Calculated properties

According to GGA-PBEsol, IrAg$_2$PbF$_8$ [P2/m] has a unit cell volume of 174.3 Å³, a number of formula units Z of 1 and a volume per atom of 14.53 Å³.
According to r2SCAN+rVV10, Mg2PoTe [Pna21] has a volume of the conventional unit cell of 557.8 Å³ and a number of formula units Z of 4.
According to SevenNet-0 (machine-learned potential), ZnAg$_2$SiO$_4$ [I$\bar{4}$] has a volume of the conventional unit cell (Z = 2) of 215.6 Å³.
At the GGA-PBEsol level, PtPd$_3$Te$_4$ [P$\bar{3}$m1] shows a cell volume V of 168.9 Å³ and a number of formula units Z of 1.
At the GGA-PBEsol level, Mg$_6$S$_4$TeSe [R3] shows a volume of the conventional unit cell (hexagonal axes, 36 atoms) of 886.6 Å³.
At the HSE06+D3(BJ) level, Pt$_3$S$_3$Te$_2$Se [Cm] shows a conventional cell volume of 358.3 Å³, a number of formula units Z of 2 and a volume per atom of 19.91 Å³.
According to GGA-PBEsol, Fe$_2$PtRe [C2/m] (remark: not the ground state) has a cell volume of 198.6 Å³ and a number of atoms in the cell of 16.
At the r²SCAN level, L21 AlHfNi$_2$ shows a unit cell volume of 220.6 Å³, a number of atoms in the cell of 16 and a volume per atom of 13.79 Å³.
At the MACE-MPA-0 (machine-learned potential) level, HfAu$_2$BaSe$_3$S [P1] (remark: doubtful: it relaxed to a cell whose proportions differ from the given one's by over 8%) shows a unit cell volume (8 atoms) of 241.0 Å³ and a volume per atom of 30.12 Å³.
At the r2SCAN+U level, Fe$_2$Sr$_7$O$_{10}$ [R$\bar{3}$m] shows a unit cell volume (hexagonal axes, Z = 3) of 902.3 Å³ and a volume per atom of 15.83 Å³.
At the r2SCAN+rVV10 level, YNiTiS5 [P3] shows a unit cell volume of 1596 Å³, a number of atoms in the cell of 80 and a volume per atom of 19.95 Å³.
At the r²SCAN level, Sc$_7$B$_8$O$_3$ [P$\bar{3}$m1] shows a volume of the conventional unit cell (18 atoms) of 186.3 Å³.
At the r2SCAN+rVV10 level, CsCl-type GaNi shows a conventional cell volume of 23.60 Å³ and a number of atoms in the cell of 2.
At the r²SCAN level, TlPd$_2$Mg [Fm$\bar{3}$m] shows a cell volume (16 atoms) of 275.0 Å³.
According to r²SCAN, Ti3WAl2Si6 [Cm] has a cell volume V of 343.0 Å³ and a number of formula units Z of 2.
At the SCAN+rVV10 level, magnesium sulfide [F$\bar{4}$3m] shows a cell volume V of 178.6 Å³, a number of formula units Z of 4 and a volume per atom of 22.33 Å³.
According to Stillinger-Weber (force field), Cd$_2$SeTe [P3m1] has a cell volume V of 122.9 Å³, a number of formula units Z of 1 and a volume per atom of 30.73 Å³.
At the SevenNet-0 (machine-learned potential) level, SbSO3F [P21/m] shows a unit cell volume of 214.5 Å³ and a number of formula units Z of 2.
According to r2SCAN+rVV10, Ba$_2$Ge$_2$Se$_5$ [Pnma] has a unit cell volume (Z = 4) of 1058 Å³.
At the r²SCAN level, potassium lutetium sulfide [R$\bar{3}$m] shows a unit cell volume (hexagonal axes) of 296.2 Å³, a number of atoms in the cell of 12 and a volume per atom of 24.68 Å³.
According to GGA-PBEsol, ZnNi$_2$Sc$_3$ [P4/mmm] has a conventional cell volume of 96.76 Å³ and a number of formula units Z of 1.
At the HSE level, GaFe$_5$ [C2/m] shows a cell volume (Z = 2) of 152.2 Å³ and a volume per atom of 12.69 Å³.
At the MACE-MPA-0 (machine-learned potential) level, HfTiW2O8 [P1] shows a cell volume V of 135.5 Å³ and a number of formula units Z of 1.
According to BEEF-vdW, WSnS$_4$ [P2/m] has a unit-cell volume (Z = 1) of 141.2 Å³ and a volume per atom of 23.53 Å³.
According to r²SCAN, GaPa$_2$As [Cmcm] has a unit cell volume (Z = 4) of 378.9 Å³.
At the r2SCAN+rVV10 level, BiSc$_2$SbO$_8$ [Cmmm] shows a conventional cell volume (Z = 2) of 296.9 Å³.
According to r²SCAN, C40 NbSi2 [P6422] has a unit cell volume (Z = 3) of 131.0 Å³.
At the LAK level, Sn$_3$SeTe$_2$ [P$\bar{3}$m1] shows a unit cell volume of 197.7 Å³ and a number of atoms in the cell of 6.
At the BEEF-vdW level, In$_2$Cu [P4/mmm] shows a cell volume (Z = 1) of 69.55 Å³.
At the optB86b-vdW level, YPtSb [F-43m] shows a volume of the conventional unit cell (12 atoms) of 284.3 Å³.
According to PET-OMAD-S (machine-learned potential), xenotime yttrium phosphate [I4$_1$/amd] has a unit cell volume of 285.2 Å³ and a number of atoms in the cell of 24.
At the GGA-PBEsol level, Cd$_2$Hg$_2$BeS$_5$ [Imm2] shows a unit cell volume of 449.8 Å³ and a number of formula units Z of 2.